Simulation summary

1. URb₂Si₄O₁₂ in P-1, #2, absolute temperature 300 K: DFT-r2SCAN lattice thermal conductivity 0.77 W/(m K), isotopically pure lattice thermal conductivity 0.77 W/(m K), lattice thermal conductivity in 100 nm grains 0.76 W/(m K), lattice thermal diffusivity 0.43 mm²/s, isochoric heat capacity 1.80 MJ/(m³ K)
2. ordered Sr₀.₈Ca₀.₂F₂ in I4/m, #87, absolute temperature 600 K: DFT-r2SCAN lattice thermal conductivity 2.6 W/(m K), isotopically pure lattice thermal conductivity 2.6 W/(m K), lattice thermal conductivity in 100 nm grains 2.2 W/(m K), lattice thermal diffusivity 1.0 mm²/s, isochoric heat capacity 2.58 MJ/(m³ K), heat capacity weighted anharmonic linewidth percent of frequency 6.5
3. Pb₂O₃ (dilead trioxide) in R-3, #148, absolute temperature 600 K: r2SCAN+rVV10 lattice thermal conductivity 1.9 W/(m K), isotopically pure lattice thermal conductivity 1.9 W/(m K), lattice thermal conductivity in 100 nm grains 1.5 W/(m K), lattice thermal diffusivity 0.81 mm²/s, isochoric heat capacity 2.35 MJ/(m³ K), heat capacity weighted anharmonic linewidth percent of frequency 5.6
4. ordered Hf₀.₅Zr₀.₅O₂ in Cmmm, #65, absolute temperature 300 K: DFT-r2SCAN lattice thermal conductivity (a) 15 W/(m K), lattice thermal conductivity (b) 17 W/(m K), lattice thermal conductivity (c) 28 W/(m K)
5. K2Y4Cu4Se9 in C2/m, at 300 K: DFT-r2SCAN lattice thermal conductivity 1.4 W/(m K), isotopically pure lattice thermal conductivity 1.4 W/(m K), lattice thermal conductivity in 100 nm grains 1.1 W/(m K), lattice thermal diffusivity 0.82 mm²/s, isochoric heat capacity 1.67 MJ/(m³ K), heat capacity weighted anharmonic linewidth percent of frequency 4.1
6. CuHg2AlTe4 in Pmn21, at 300 K: r2SCAN+rVV10 lattice thermal conductivity 1.1 W/(m K), isotopically pure lattice thermal conductivity 1.1 W/(m K), lattice thermal conductivity in 100 nm grains 0.67 W/(m K), lattice thermal diffusivity 0.81 mm²/s, isochoric heat capacity 1.30 MJ/(m³ K), heat capacity weighted anharmonic linewidth percent of frequency 4.1
7. gamma-GeSe in P63mc, at 600 K: r2SCAN+rVV10 lattice thermal conductivity (a) 3.6 W/(m K), lattice thermal conductivity (b) 3.6 W/(m K), lattice thermal conductivity (c) 0.42 W/(m K)
8. ZnSb2O6 in P42/mnm, at 300 K: DFT-r2SCAN lattice thermal conductivity (a) 19 W/(m K), lattice thermal conductivity (b) 19 W/(m K), lattice thermal conductivity (c) 20 W/(m K)
9. NiMnO₃H in Cmc2₁, #36, absolute temperature 300 K: r2SCAN+U lattice thermal conductivity (a) 36 W/(m K), lattice thermal conductivity (b) 12 W/(m K), lattice thermal conductivity (c) 14 W/(m K)
10. MgAgP₂O₇ in C2, #5, absolute temperature 300 K: DFT-r2SCAN lattice thermal conductivity 3.2 W/(m K), isotopically pure lattice thermal conductivity 3.2 W/(m K), lattice thermal conductivity in 100 nm grains 2.5 W/(m K), lattice thermal diffusivity 1.3 mm²/s, isochoric heat capacity 2.42 MJ/(m³ K), heat capacity weighted anharmonic linewidth percent of frequency 2.8
11. Cu₂MgO₄ (copper magnesium oxide) in R3m, #160, absolute temperature 600 K: DFT-r2SCAN lattice thermal conductivity 5.8 W/(m K), isotopically pure lattice thermal conductivity 5.9 W/(m K), lattice thermal conductivity in 100 nm grains 4.3 W/(m K), lattice thermal diffusivity 1.5 mm²/s, isochoric heat capacity 3.83 MJ/(m³ K), heat capacity weighted anharmonic linewidth percent of frequency 3.2
12. ScIn₂CrO₆ (scandium indium chromium oxide) in R3, #146, absolute temperature 600 K: r2SCAN+U lattice thermal conductivity 5.5 W/(m K), isotopically pure lattice thermal conductivity 5.5 W/(m K), lattice thermal conductivity in 100 nm grains 3.7 W/(m K), lattice thermal diffusivity 1.7 mm²/s, isochoric heat capacity 3.31 MJ/(m³ K), heat capacity weighted anharmonic linewidth percent of frequency 3.4